Simulation summary

NiFe₃As₈ in P2/m was studied in r2SCAN, where its log moment slope with log volume equals 3.73 and its hydrostatic bulk modulus equals 114 GPa.
Within r2SCAN, Ir₃Ca₂O₈ in R3̄m is found to have a log moment slope with log volume of 0.38 and a hydrostatic bulk modulus of 130 GPa.
Within r2SCAN, Zr₅MnN₆ in C2/m is found to have a log moment slope with log volume of 0.24 and a hydrostatic bulk modulus of 245 GPa.
C₆H₁₀EuN₃O₁₁P₂ in C2/c was studied in r2SCAN+rVV10, where its log moment slope with log volume equals 0.05 and its hydrostatic bulk modulus equals 30.4 GPa.
Ti3WAl2 in P4/mmm was studied in r2SCAN, where its log moment slope with log volume equals 4.89 and its hydrostatic bulk modulus equals 140 GPa.
FeGeAsO in Pmc2₁ was studied in r2SCAN, where its log moment slope with log volume equals 0.47 and its hydrostatic bulk modulus equals 69.6 GPa.
Within r2SCAN, Bi₂Ti₂ZrSc in I4mm is found to have a log moment slope with log volume of 2.34 and a hydrostatic bulk modulus of 90.7 GPa.
Within r2SCAN, NiIr4 in I4/m is found to have a log moment slope with log volume of 4.23 and a hydrostatic bulk modulus of 337 GPa.